According to hybrid DFT (HSE06), the random-alloy phase of Pb<sub>x</sub>Zn<sub>1−x</sub>Se (x = 0.756) (Fm-3m) (remark: The cell didn't keep the structure that is given, since its atoms moved up to 1.0 Å from their sites, so its values are those of a distorted form) has a calculated band gap in the presence of spin-orbit coupling of 1.01 eV.
According to DFT (r2SCAN), Al<sub>3</sub>Ag<sub>2</sub>IrZrHf<sub>2</sub> (Amm2) has a calculated band gap in the presence of spin-orbit coupling of 0.00 eV.
At the hybrid DFT (HSE06) level, IrAgTe<sub>4</sub> (P2/m) shows a calculated band gap in the presence of spin-orbit coupling of 0.00 eV.
At the DFT (r2SCAN) level, Ga<sub>2</sub>PtSr<sub>2</sub> (C2/m) shows a calculated band gap in the presence of spin-orbit coupling of 0.00 eV.
At the DFT (r2SCAN) level, IrGaSr<sub>3</sub>O<sub>7</sub> (Cm) shows a calculated band gap in the presence of spin-orbit coupling of 0.00 eV.
According to DFT (r2SCAN), La2C2Te (C2/c) has a calculated band gap in the presence of spin-orbit coupling of 0.00 eV.
According to DFT (r2SCAN), SnCu<sub>2</sub>Y (P6<sub>3</sub>/mmc) has a calculated band gap in the presence of spin-orbit coupling of 0.00 eV.
According to DFT (r2SCAN), NbSnS<sub>2</sub> (P-6m2) has a calculated band gap in the presence of spin-orbit coupling of 0.00 eV.